Calculated properties

Task: estimate the PBE result for WMo3N4 in P-6m2.
Answer: cell volume 81.17 Å³ and number of formula units Z 1

Q: What does r2SCAN give for SbBP2 in P-4m2?
A: The cell volume (4 atoms) is 72.38 Å³.

Task: estimate the PBEsol result for α-lithium gallate.
Answer: cell volume (hexagonal axes) 106.3 Å³ and number of atoms in the cell 12

Q: What does r2SCAN+D4 give for InAl4P4As in Imm2?
A: The cell volume (20 atoms) is 435.0 Å³.

Task: estimate the SevenNet-l3i5+D3(BJ) (machine-learned potential) result for KYS2 in R-3m.
Answer: cell volume (hexagonal axes) 302.9 Å³, number of atoms in the cell 12 and volume per atom 25.24 Å³

Task: estimate the HSE06 result for SrPbSb2O4Cl2 in Amm2.
Answer: cell volume 380.7 Å³ and number of atoms in the cell 20

Task: estimate the r2SCAN result for Sc2ReSi2 in P4/mbm.
Answer: cell volume (10 atoms) 165.3 Å³

Task: estimate the r2SCAN+rVV10 result for C14H18CoN12O8 in P-1.
Answer: cell volume 518.9 Å³, number of formula units Z 1 and volume per atom 9.790 Å³

Q: What does r2SCAN+rVV10 give for Ca3Al2As4 in C2/c?
A: The cell volume is 860.8 Å³ and the number of atoms in the cell is 36.

Task: estimate the r2SCAN result for wolframite-type indium vanadate.
Answer: cell volume (Z = 2) 132.3 Å³ and volume per atom 11.03 Å³

Q: What does r2SCAN+D4 give for CdC4N2H14Cl4 in P21/c?
A: The cell volume is 540.5 Å³ and the number of atoms in the cell is 50.

Task: estimate the r2SCAN result for Sr2CuTcO5 in Pmmm.
Answer: cell volume 118.4 Å³ and number of formula units Z 1